DFT results

Within HSE06, the O 1s core level of pseudowollastonite-type SrSiO<sub>3</sub> is found to have a BE relative to the VBM of 527.29 eV. Within vdW-DF, tetragonal Ca<sub>2</sub>HfNbSe<sub>6</sub> [P4/mmm, tetragonal] (on the lattice of Sr2HfNbSe6) is found to have a mean density of states in a window of roughly ±0.2 eV centred on E<sub>F</sub> of 0.345 states/eV per atom. Within r2SCAN, rhombohedral Ba<sub>2</sub>Pd<sub>6</sub>AsP [R-3m, rhombohedral] is found to have a B<sub>0</sub> of 96 GPa. Li2SnBr6 [R-3] was studied in r2SCAN+rVV10, where its electric field gradient V<sub>zz</sub> at Li equals 0.00 ×10²¹ V/m², its electric field gradient V<sub>zz</sub> at Sn equals 0.21 ×10²¹ V/m², its Sn quadrupolar asymmetry parameter η<sub>Q</sub> equals 0.00, its electric field gradient V<sub>zz</sub> at Br equals 34.9 ×10²¹ V/m², its Br quadrupolar asymmetry parameter η<sub>Q</sub> equals 0.05 and its abs(C<sub>Q</sub>) for Br equals 261 MHz. Within r2SCAN, In2O3 [C2/m] (on the lattice of Sc2O3) is found to have a static ε<sub>r</sub> of 14.9. cubic spinel Zn2GeO4 [Fd-3m] (at 300 K) was studied in r2SCAN, where its κ<sub>lat</sub> equals 11 W/m-K, its lattice thermal conductivity κ<sub>pure</sub> of isotopically pure material equals 11 W/m-K, its lattice thermal conductivity at a crystallite size of 100 nm equals 6.1 W/m-K, its thermal diffusivity α (lattice only) equals 3.5 mm²/s, its constant-volume volumetric heat capacity ρc_v equals 3.10 MJ/(m³ K) and its heat-capacity-weighted anharmonic phonon linewidth as a percentage of frequency equals 2.5. hexagonal Ti<sub>4</sub>C<sub>3</sub>Sb [P6<sub>3</sub>/mmc, hexagonal] was studied in r2SCAN, where its mean Bader charge on titanium atoms equals 1.65 e, its mean Bader charge on carbon atoms equals -1.91 e and its mean Bader charge on antimony atoms equals -0.88 e. Within r2SCAN, orthorhombic NaLi<sub>2</sub>AsO<sub>4</sub> [Pmn2<sub>1</sub>, orthorhombic] is found to have a convex hull distance ΔE<sub>hull</sub> of 0.0 meV per atom, a cohesive energy E<sub>c</sub> of 4.33 eV atom⁻¹ and a density ρ of 3.21 g/cm3. Within r2SCAN, orthorhombic TaW<sub>2</sub>Mo [Immm, orthorhombic] (remark: metallic, and in good metals electrons carry most of the heat) is found to have a bulk modulus divided by modulus of rigidity of 2.21, a longitudinal acoustic velocity of 5.23 km/s, a sound velocity v<sub>T</sub> (shear mode) of 2.78 km/s, a mean sound velocity v<sub>m</sub> of 3.10 km/s, a Debye temperature of 365 K and a theoretical minimum κ<sub>L</sub> of 0.93 W/m-K. Within PBEsol, Nb8Ni [Fmmm] (at 4 GPa) is found to have a mean density of states in a window of roughly ±0.2 eV centred on E<sub>F</sub> of 0.974 states/eV per atom. The point defect V<sub>Ba</sub> in Ruddlesden-Popper Ba<sub>2</sub>SnO<sub>4</sub> (in the growth that favours it most) was studied in r2SCAN with HSE06 band edges, where its defect formation energy ΔH<sub>D</sub>,q (q = +2, E<sub>F</sub> = E<sub>V</sub>) equals 3.80 eV, its defect formation energy ΔH<sub>D</sub>,q (q = 0, E<sub>F</sub> = E<sub>V</sub>) equals 4.90 eV, its defect formation energy ΔH<sub>D</sub>,q (q = -1, E<sub>F</sub> = E<sub>V</sub>) equals 4.92 eV and its defect formation energy ΔH<sub>D</sub>,q (q = -2, E<sub>F</sub> = E<sub>V</sub>) equals 6.17 eV. tetragonal Ba<sub>4</sub>SbPO [I4mm, tetragonal] was studied in r2SCAN with spin–orbit coupling (remark: The undoped crystal's own electrons and holes change the coefficient by 10 μV/K or more up to 10¹⁸ per cm³ at 900 K, and the second set's often at heavier doping and lower temperature too. Those values hang on the gap, and on giving electrons and holes the same relaxation time. r2SCAN usually makes a gap too narrow. HSE06 gives these bands a gap of 1.07 eV), where its undoped Seebeck coefficient at 600 K equals -157 uV/K and its undoped Seebeck coefficient at 900 K equals -159 uV/K. Within r2SCAN, monoclinic Ca<sub>4</sub>RuIn [C2/c, monoclinic] is found to have a R(450 nm) of 51 %, a R(550 nm) of 52 %, a R(633 nm) of 56 % and a R(650 nm) of 56 %. Within LDA, orthorhombic Zr<sub>2</sub>VB<sub>4</sub> [Immm, orthorhombic] is found to have a mean density of states in a window of roughly ±0.2 eV centred on E<sub>F</sub> of 0.408 states/eV per atom. Pd4CdO8 [R-3m] was studied in PBEsol+DMFT, where its largest persistent d-electron local moment in the paramagnet equals 1.577 Bohr magnetons and its largest instantaneous d-electron local moment equals 1.688 Bohr magnetons. Within r2SCAN, orthorhombic MgScCrS<sub>4</sub> [Imma, orthorhombic] is found to have a Mg phonon band center of 257 cm⁻¹, a Sc phonon band center of 213 cm⁻¹, a Cr phonon band center of 218 cm⁻¹ and a S phonon band center of 252 cm⁻¹. Within r2SCAN, Hf2TiN4 [P4122] is found to have a volume per atom of 12.4 Å³/atom. rhombohedral BaMn(SO<sub>4</sub>)<sub>2</sub> [R-3, rhombohedral] was studied in r2SCAN+U, where its r.m.s. amplitude of thermal vibration of O along the c-axis at T = 298 K equals 0.117 Å and its rms displacement of O perpendicular to c at 298 K equals 0.105 Å. The 119Sn Mössbauer spectrum of tetragonal Zn<sub>2</sub>In<sub>2</sub>Sn [P4/mbm, tetragonal] was studied in r2SCAN, where its tin isomer shift referenced to SnO<sub>2</sub> or CaSnO<sub>3</sub> equals 2.60 mm/s, its Sn Mössbauer ΔE<sub>Q</sub> equals -0.48 mm/s, its electric field gradient V<sub>zz</sub> at Sn equals 5.74 ×10²¹ V/m² and its Sn quadrupolar asymmetry parameter η<sub>Q</sub> equals 0.00. Within r2SCAN, cubic Y<sub>4</sub>Co<sub>7</sub>Sn<sub>6</sub> [Im-3m, cubic] is found to have a theoretical band gap including spin-orbit coupling of 0.00 eV. Within r2SCAN+rVV10, the ZrSi<sub>2</sub> (010)/BaZrO<sub>3</sub> (100) interface is found to have a minimum interfacial distance of 2.15 Å and an interface dipole of 0.81 eV. The point defect In<sub>Sn</sub> in monoclinic SnPO<sub>3</sub>F [P2<sub>1</sub>/c, monoclinic] (in the growth that favours it most) was studied in r2SCAN+rVV10 with HSE06 band edges, where its defect formation energy ΔH<sub>D</sub>,q (q = +1, E<sub>F</sub> = E<sub>V</sub>) equals -0.09 eV, its defect formation energy ΔH<sub>D</sub>,q (q = 0, E<sub>F</sub> = E<sub>V</sub>) equals 1.28 eV and its defect formation energy ΔH<sub>D</sub>,q (q = -1, E<sub>F</sub> = E<sub>V</sub>) equals 3.18 eV. Within r2SCAN, monoclinic Li<sub>3</sub>Cr<sub>2</sub>TiSe<sub>6</sub> [C2/m, monoclinic] is found to have a theoretical E<sub>g</sub> of 0.38 eV. the SiTe<sub>2</sub> (0001)/PtS<sub>2</sub> (0001) interface was studied in r2SCAN+rVV10, where its minimum interfacial distance equals 3.57 Å and its interface dipole equals -0.379 eV.